Computed values

crystal & symmetry & method & cell volume V (hexagonal axes) [Å³] & number of atoms in the cell \\
\hline
BaPtF6 & R-3m & AM05 & 357.2 & 24 \\